Formula & Symmetry & Case & Theory & Remark & Result \\
\hline
VSbO4 & I41md & - & r2SCAN+U and HSE06 & - & 11 component of the elastic stiffness tensor in Voigt notation 464 GPa; 12 component of the elastic stiffness tensor in Voigt notation 15.3 GPa; 13 component of the elastic stiffness tensor in Voigt notation 143 GPa; 33 component of the elastic stiffness tensor in Voigt notation 442 GPa; 44 component of the elastic stiffness tensor in Voigt notation 105 GPa; 66 component of the elastic stiffness tensor in Voigt notation 48.4 GPa \\
Pu2Br4Cl & No. 166 & - & r2SCAN+rVV10 & - & total DOS at the Fermi energy calculated with SOC 1.29 per eV per atom \\
RbCo2SnCl8 & No. 148 & - & r2SCAN+U+rVV10 & - & J_s 0.19 T \\
Bi12SnO20 & No. 197 & (211) surface plane & r2SCAN & - & surface energy σ 0.6 J m⁻² \\
Cs3Mn2Cl2F5 & No. 139 & - & r2SCAN+U & - & spacing between the uppermost valence band and the next one of like spin 0.00 eV \\
BaSi2 & P6/mmm & Au substituting for Si, 6.25% Au & mBEEF & - & mean density of states in a window of roughly ±0.4 eV centred on E_F 0.440 states/eV per atom \\
AgZn2GaSe4 & No. 121 & mobile holes (h⁺) & r2SCAN + spin-orbit coupling & - & maximum power factor per unit relaxation time (PF/τ) at 300 K 9.5 ×10¹⁰ W/(m K² s); maximum power factor per unit relaxation time (PF/τ) at 600 K 31 ×10¹⁰ W/(m K² s); maximum power factor per unit relaxation time (PF/τ) at 900 K 49 ×10¹⁰ W/(m K² s) \\
K2TlVSe4 & No. 121 & pressure: 0.5 GPa & r2SCAN & - & static dielectric constant ε_0 13 \\
SnSi3O8 & No. 5 & neutral Si monovacancy (site 1 of 2), simulation box of 24 atoms & r2SCAN & - & total spin magnetic moment of the cell 4 μ_B \\
amorphous Ge33Sb20Se47 & - & - & r2SCAN+rVV10 & a learned potential made the glass & mass density ρ_m 5.067 g/cm^3; Young's modulus of elasticity 26.788 GPa; mean number of nearest neighbours 2.920; mean bond distance 2.568 Å; ΔE_f -0.099 eV/atom \\
amorphous In20As9Te71 & - & - & r2SCAN+rVV10 & a learned potential made the glass & mass density ρ_m 5.683 g/cm^3; Young's modulus of elasticity 22.255 GPa; mean number of nearest neighbours 2.920; mean bond distance 2.835 Å; ΔE_f -0.103 eV/atom \\
TaI2Cl2 & No. 71 & - & HSE06 & - & calculated band gap E_g 2.0 eV \\
Ca3Sc4O9 & R3 & on the lattice of Sr3Sc4O9 & RS-DDH & - & calculated band gap E_g 6.3 eV \\
Ag3Hg2In3Te8 & P-4 & - & r2SCAN & - & calculated smallest direct gap 0.25 eV \\
Heusler Ni2TiGa & Fm-3m & - & r2SCAN & - & temperature coefficient of resistivity at 300 K 0.35 % per K; electrical resistivity at 77 K 13 μΩ-cm; 8 nm wire resistivity at 300 K along the best of three axes 74 μΩ-cm; current-weighted average electron MFP ⟨ℓ⟩ at 300 K 1.7 nm; transport relaxation time τ_tr (Drude model, 300 K) 4.7 fs; κ_el at 300 K from the Wiedemann–Franz relation 11 W m⁻¹ K⁻¹ \\
MgGeBr4 & No. 12 & - & r2SCAN+rVV10 & - & density-of-states mass m_d* for holes 1.1 m₀; effective density of states in the valence band at 300 K 3e+19 cm⁻³; energy separation between the two highest valence bands 1.38 eV \\
Heusler Pd2HfIn & - & (111) surface plane & LDA & - & surface energy σ 1.8 J m⁻² \\
Fd-3m Bi2Ru2O7 (111) on Fm-3m NiSi2 (111) & - & - & r2SCAN+rVV10 & - & W_sep 3.11 J m⁻²; d_min (film–substrate) 1.65 Å; ΔΦ (film relative to the substrate) 0.801 eV \\
LiH3F4 & No. 167 & - & r2SCAN shifted to the HSE06 gap & - & ordinary index n_o at 589 nm (E ⊥ c) 1.37; RI at 589 nm (along c) 1.30 \\
PrNi2P2 & No. 139 & (103) surface plane, Ni termination above P & r2SCAN & - & mean in-plane tensile surface stress 1.2 N/m \\
Mg2Rh5SnSi2 & No. 127 & - & r2SCAN & - & occupation n_3p per Si atom 2.8; DOS-weighted average of E − E_F over occupied Si 3p states -4.74 eV \\
BiIn3Te4 & No. 71 & - & r2SCAN+rVV10 & - & mean Bader effective charge Q_B of Bi 0.61 e; mean Bader effective charge Q_B of In 0.65 e; mean Bader effective charge Q_B of Te -0.64 e \\
NaBrF2 & No. 194 & - & r2SCAN shifted to the HSE06 gap & - & threshold energy for direct absorption of 1 per micrometer 5.60 eV; calculated absorption onset relative to the band gap 2.45 eV; threshold energy for direct absorption of 10 per micrometer 6.55 eV; α_dir(589 nm) 0.00 per μm; ideal PCE at 0.5 μm absorber thickness (direct transitions only) 0.0 % \\
CsUO2(SeO3)Cl & P21/c & (010) surface, ending in Cl over O, O, USe, 2 O and O & r2SCAN & - & outward displacement of the outermost Cl atoms relative to the slab centre -0.08 Å \\
LiNbO3-type magnesium titanate & No. 161 & F substitutional on O & r2SCAN with HSE06 band edges & further charges may be stable & unpaired-electron count n_unp at a net charge of +1 0.00; unpaired-electron count n_unp at a net charge of 0 1 \\
Rb2NiAuO4 & Cm & - & r2SCAN+U shifted to the HSE06 gap & - & long-wavelength refractive index 1.86; electronic part of the relative permittivity (ε_el) 3.47; refractive index at 589 nm 1.94; optical anisotropy Δn in the long-wavelength limit 0.523; Δn at 589 nm 0.635; threshold energy for direct absorption of 1 per micrometer 3.17 eV \\
Li2VF6 & No. 10 & (101) surface plane & HSE06, as a correction to r2SCAN & - & surface ionisation energy calculated with HSE06 8.97 eV; surface electron affinity χ calculated with HSE06 5.98 eV \\
Cu2MnTe3 & P21/m & - & r2SCAN+rVV10 & - & total DOS at the Fermi energy calculated with SOC 0.37 per eV per atom \\
VPt9Al2 & No. 123 & - & r2SCAN & - & total DOS at the Fermi energy calculated with SOC 0.59 per eV per atom; cohesive energy including spin-orbit coupling 5.50 eV/atom \\
amorphous 39.1Ta2O5-49.6SiO2-11.3Nb2O5 (mol%) & - & - & r2SCAN+rVV10 & a learned potential made the glass & minimum thermal conductivity at 300 K (Cahill-Pohl model) 0.76 W m⁻¹ K⁻¹; high-temperature limit of the Cahill-Pohl minimum thermal conductivity 0.81 W m⁻¹ K⁻¹; longitudinal acoustic velocity 4.04 km/s; shear wave speed 2.35 km/s \\
Al3AsSe3 & No. 8 & - & r2SCAN+rVV10 & - & hull distance 13 meV per atom; E_coh 4.07 eV/atom; mass per unit volume 3.86 g/cm^3 \\
Zn2Fe2OTe3 & No. 115 & - & r2SCAN and PBEsol+U & - & centre of the most intense infrared absorption band 260 cm-1; band strength A of the most intense IR absorption 1310 km/mol; ΣI_IR 2869 km/mol; highest longitudinal-optic (LO) polar mode frequency 349 cm-1 \\